Computed values

| crystal | symmetry | case | functional | remark | Sommerfeld coefficient [mJ/(mol K²)] | measured |
|---|---|---|---|---|---|---|
| NbNi | P4/mmm | - | PBEsol+DMFT | - | 5.584 | - |
| hexagonal Fe₃PbSn₂ | P6/mmm | - | PBEsol+DMFT | not the ground state | 225.78 | - |
| monoclinic Ti₂TaAl₃ | P2/m | - | PBEsol+DMFT | - | 10.266 | - |
| orthorhombic HfTiMo₆ | Cmmm | - | PBEsol+DMFT | - | 14.568 | - |
| tetragonal TaWMo₂ | P4/mmm | - | PBEsol+DMFT | - | 4.408 | - |
| tetragonal Hf₂Co₂Au | P4/mbm | - | PBEsol+DMFT | - | 14.380 | - |
| tetragonal Rh₃Co₅ | I4̄m2 | - | PBEsol+DMFT | - | 77.744 | - |
| molybdenum (Mo) | - | - | PBEsol+DMFT | - | 1.532 | Sommerfeld coefficient = 1.83 mJ/(mol K²) |
| rhombohedral Nb₂Mn₃Si | R3̄m | - | PBEsol+DMFT | - | 60.78 | - |
| tetragonal NbVMn₂(110) | P4/mmm | slab thickness = 4.1 Å | PBEsol+DMFT | - | 21.324 | - |
| monoclinic V₃SnGe₅ | C2 | - | PBEsol+DMFT | - | 25.785 | - |
| MoZn | P21/m | - | PBEsol+DMFT | - | 2.358 | - |
| rhombohedral Ta₃Ti₃Ge₂ | R32 | (1,1) superlattice | PBEsol+DMFT | - | 27.192 | - |
| tetragonal VRh | P4/mmm | - | PBEsol+DMFT | - | 7.366 | - |
| orthorhombic VRhCoPt | Pmmm | - | PBEsol+DMFT | - | 13.264 | - |
| TiGe | Cmcm | (001) surface, 5.5 Å film | PBEsol+DMFT | - | 2.994 | - |
| rhombohedral titanium monofluoride (TiF) | R3̄m | -1% (0001) biaxial strain | PBEsol+DMFT | - | 2.084 | - |
| tetragonal CoNi₅Ti | I4mm | - | PBEsol+DMFT | - | 111.79 | - |
| tetragonal TiRhNi₂ | I4/mmm | - | PBEsol+DMFT | - | 29.392 | - |
| orthorhombic NiReS₄ | Cmmm | - | PBEsol+DMFT | - | 10.176 | - |
| tetragonal V₄ZrC₄ | I4/m | - | PBEsol+DMFT | - | 13.572 | - |
| rhombohedral HfNb₂WC₃ | R3m | - | PBEsol+DMFT | - | 8.169 | - |
| ruthenium metal (Ru) | - | - | PBEsol+DMFT | - | 2.251 | Sommerfeld coefficient = 2.8 mJ/(mol K²) (A3) |
| hexagonal CsPdH₃ | P6₃/mmc | - | PBEsol+DMFT | - | 1.000 | - |